According to DFT-PBE, BaU₂S₄ (space group I4̄2d, #122) has a formation energy per atom of -1.52 eV atom⁻¹.

At the DFT (r2SCAN) level, NaLi₂PtH₃ (space group P4/mmm, #123) shows a formation energy per atom of -0.46 eV atom⁻¹.

At the DFT-PBEsol level, LiNiSn (space group R3̄m, #166) shows a formation energy per atom of -0.24 eV atom⁻¹.

According to DFT (r2SCAN), AlSiSbTe (space group P3m1, #156) has a formation energy per atom of -0.19 eV atom⁻¹.

At the r2SCAN+rVV10 level, Rb₃Lu₃Te₂S₄ (space group P3̄m1, #164) shows a formation energy per atom of -1.90 eV atom⁻¹.

At the DFT (r2SCAN) level, NaMnFeAs₂ (space group P4₂/mmc, #131) shows a formation energy per atom of -0.41 eV atom⁻¹.

According to DFT (r2SCAN), LuMgNiAl3 (space group Cmcm) has a formation energy per atom of -0.49 eV atom⁻¹.

At the DFT (r2SCAN) level, BaSnF6 (space group R-3) shows a formation energy per atom of -3.37 eV atom⁻¹.

At the DFT (r2SCAN) level, KC₂N₃ (space group Imm2, #44) shows a formation energy per atom of -0.09 eV atom⁻¹.

At the DFT (r2SCAN) level, TaSbO4 (space group C2/c) shows a formation energy per atom of -2.42 eV atom⁻¹.

At the DFT (r2SCAN) level, SrSmO(BO₃) (space group R32, #155) shows a formation energy per atom of -3.28 eV atom⁻¹.

At the r2SCAN+rVV10 level, BeGa₂Te₄ (space group I4̄, #82) shows a formation energy per atom of -0.41 eV atom⁻¹.

According to r2SCAN+rVV10, Cs6Tl4Ca5Cl20 (space group P1) has a formation energy per atom of -2.29 eV atom⁻¹.

According to DFT (r2SCAN), Rh₃InN (space group Pm3̄m, #221) has a formation energy per atom of -0.10 eV atom⁻¹.

At the DFT (r2SCAN) level, UWO₆ (space group C2/c, #15) shows a formation energy per atom of -2.75 eV atom⁻¹.

At the DFT-PBE level, ScCrSi (space group Pnma, #62) shows a formation energy per atom of -0.51 eV atom⁻¹.

At the r2SCAN+rVV10 level, Cs₂Fe₅O₉ (space group P3̄m1, #164) shows a formation energy per atom of -1.71 eV atom⁻¹.

At the r2SCAN+rVV10 level, Tl₃BiBr₆ (space group P4₂/m, #84) shows a formation energy per atom of -0.92 eV atom⁻¹.

At the DFT (r2SCAN) level, Rb₃Sn₂F₇ (space group Fmm2, #42) shows a formation energy per atom of -2.67 eV atom⁻¹.

According to r2SCAN+rVV10, CsNdS₂ (space group P6₃/mmc, #194) has a formation energy per atom of -2.14 eV atom⁻¹.

At the r2SCAN+rVV10 level, Sr2SnCl6 (space group P-62m) shows a formation energy per atom of -2.34 eV atom⁻¹.

At the DFT (r2SCAN) level, perovskite YRuO₃ shows a formation energy per atom of -2.44 eV atom⁻¹.

At the r2SCAN+rVV10 level, NaPb2BiTe4 (space group P2/m) shows a formation energy per atom of -0.53 eV atom⁻¹.

According to r2SCAN+rVV10, LaSiBi (space group Cmcm, #63) has a formation energy per atom of -0.73 eV atom⁻¹.